Simulation summary

When monoclinic Y₆Pd₂O (P2₁/c, #14) is calculated with r2SCAN meta-GGA, the avg. Bader charge (Y) is 1.20 e, the avg. Bader charge (Pd) is -2.81 e and the avg. Bader charge (O) is -1.58 e.
When pyrophanite (MnTiO3) (R-3) is calculated with optB86b-vdW, the computed band gap is 1.24 eV.
We ran HSE06 hybrid DFT on N_S in tetragonal LaCuOS (P4/nmm, #129) and found that its donor level (+1/0) above Ev is 0.24 eV, its donor ionization energy (+1/0) is 2.66 eV, its acceptor ionization energy (0/-1) is 0.88 eV and its acceptor level (0/-1) below Ec is 2.02 eV.
When monoclinic Na₃LaU₂N₆ (C2/m, #12) is calculated with r2SCAN meta-GGA, the nearest-neighbour U–N distance is 2.01 Å, the nearest-neighbour Na–N distance is 2.45 Å and the nearest-neighbour La–N distance is 2.51 Å.